| Compound | Symmetry | Method | Formation energy [eV per atom] |
|---|---|---|---|
| Mo2TaNbC4 | Pmm2 | MACE-MPA-0 (machine-learned potential) | -0.2 |